Simulation summary

Within r2SCAN meta-GGA, orthorhombic Ti3VIr2 (Pmmm) is found to have an energy above the convex hull of 101 meV/atom, a cohesive energy (E_coh) of 6.19 eV/atom, an electronic density of states at the Fermi level N(E_F) of 0.63 per eV per atom, an unrenormalized Sommerfeld coefficient γ_0 of 8.94 mJ/(mol K²), a ρ_calc of 10.72 g/cm³ and a formation energy with SOC of -0.694 eV/atom. tetragonal ScBi2 (I4/mmm) was studied in r2SCAN+rVV10, where its energy above the convex hull equals 134 meV/atom, its cohesive energy (E_coh) equals 3.54 eV/atom, its electronic density of states at the Fermi level N(E_F) equals 0.38 per eV per atom, its unrenormalized Sommerfeld coefficient γ_0 equals 2.70 mJ/(mol K²), its ρ_calc equals 9.24 g/cm³ and its formation energy with SOC equals -0.433 eV/atom. Within r2SCAN+rVV10, monoclinic CoPtS4 (C2/m) is found to have an energy above the convex hull of 73 meV/atom, a cohesive energy (E_coh) of 4.30 eV/atom, an electronic density of states at the Fermi level N(E_F) of 0.25 per eV per atom, an unrenormalized Sommerfeld coefficient γ_0 of 3.48 mJ/(mol K²), a ρ_calc of 6.46 g/cm³ and a formation energy with SOC of -0.402 eV/atom. tetragonal Pd2PtZn (P4/mmm) was studied in r2SCAN meta-GGA, where its energy above the convex hull equals 44 meV/atom, its cohesive energy (E_coh) equals 4.17 eV/atom, its electronic density of states at the Fermi level N(E_F) equals 1.01 per eV per atom, its unrenormalized Sommerfeld coefficient γ_0 equals 9.56 mJ/(mol K²), its ρ_calc equals 13.46 g/cm³ and its formation energy with SOC equals -0.326 eV/atom. Within r2SCAN+rVV10, trigonal CsEu2Cl6 (P-31m) is found to have an energy above the convex hull of 36 meV/atom, a cohesive energy (E_coh) of 4.08 eV/atom, an electronic density of states at the Fermi level N(E_F) of 1.04 per eV per atom, an unrenormalized Sommerfeld coefficient γ_0 of 22.14 mJ/(mol K²) and a ρ_calc of 3.28 g/cm³. orthorhombic NbRuRhPt (Pmmm) was studied in r2SCAN meta-GGA, where its energy above the convex hull equals 0.0 meV/atom, its cohesive energy (E_coh) equals 6.52 eV/atom, its electronic density of states at the Fermi level N(E_F) equals 0.46 per eV per atom, its unrenormalized Sommerfeld coefficient γ_0 equals 4.36 mJ/(mol K²), its ρ_calc equals 13.83 g/cm³ and its formation energy with SOC equals -0.553 eV/atom. Within r2SCAN meta-GGA, monoclinic La4Rh2Au5 (P2/m) is found to have an energy above the convex hull of 19 meV/atom, a cohesive energy (E_coh) of 4.81 eV/atom, an electronic density of states at the Fermi level N(E_F) of 0.45 per eV per atom, an unrenormalized Sommerfeld coefficient γ_0 of 11.8 mJ/(mol K²), a ρ_calc of 10.86 g/cm³ and a formation energy with SOC of -0.834 eV/atom. BaPdAl3 (I4mm) was studied in r2SCAN meta-GGA, where its energy above the convex hull equals 76 meV/atom, its cohesive energy (E_coh) equals 3.88 eV/atom, its electronic density of states at the Fermi level N(E_F) equals 0.45 per eV per atom, its unrenormalized Sommerfeld coefficient γ_0 equals 5.35 mJ/(mol K²) and its ρ_calc equals 4.81 g/cm³. tetragonal Fe3Ni12Al (P4/mmm) was studied in r2SCAN meta-GGA, where its energy above the convex hull equals 0.0 meV/atom, its cohesive energy (E_coh) equals 4.79 eV/atom, its electronic density of states at the Fermi level N(E_F) equals 0.52 per eV per atom, its unrenormalized Sommerfeld coefficient γ_0 equals 19.7 mJ/(mol K²) and its ρ_calc equals 8.58 g/cm³. Within r2SCAN meta-GGA, monoclinic Mg4Pd4Si3 (C2/c) is found to have an energy above the convex hull of 0.0 meV/atom, a cohesive energy (E_coh) of 4.00 eV/atom, an electronic density of states at the Fermi level N(E_F) of 0.22 per eV per atom, an unrenormalized Sommerfeld coefficient γ_0 of 5.7 mJ/(mol K²) and a ρ_calc of 5.53 g/cm³. Within r2SCAN meta-GGA, triclinic SrMo6Se4S4 (P1) is found to have an energy above the convex hull of 0.0 meV/atom, a cohesive energy (E_coh) of 4.80 eV/atom, an electronic density of states at the Fermi level N(E_F) of 0.20 per eV per atom, an unrenormalized Sommerfeld coefficient γ_0 of 7.0 mJ/(mol K²) and a ρ_calc of 5.94 g/cm³. Within r2SCAN+rVV10, monoclinic AuBiSb2 (C2/m) is found to have an energy above the convex hull of 53 meV/atom, a cohesive energy (E_coh) of 2.98 eV/atom, an electronic density of states at the Fermi level N(E_F) of 0.40 per eV per atom, an unrenormalized Sommerfeld coefficient γ_0 of 3.76 mJ/(mol K²), a ρ_calc of 10.05 g/cm³ and a formation energy with SOC of 0.002 eV/atom.